{"compound": "H|Si4Ge1Si1|F with 6×10¹² holes per cm²", "method": "r2SCAN", "band gap change due to the Stark effect [meV]": -205}
{"compound": "H/Si6/H stack (4.5E12 electrons/cm²)", "method": "Our DFT code (LDA, rigid bands)", "band gap change due to the Stark effect [meV]": -79, "V_G [V]": 0.770, "capacitance-equivalent thickness t_CET [nm]": 1.97}
{"compound": "H|Ge1Si1|Cl at −2.9% strain with 16.5×10¹² holes per cm²", "method": "r2SCAN", "band gap change due to the Stark effect [meV]": 44}
{"compound": "H|Ge1Si1Ge1|H at +0.5% strain with 4×10¹² electrons per cm²", "method": "Quantum ESPRESSO (PBE, charged gate)", "band gap change due to the Stark effect [meV]": -22, "V_G [V]": 1.18, "capacitance-equivalent thickness t_CET [nm]": 2.01}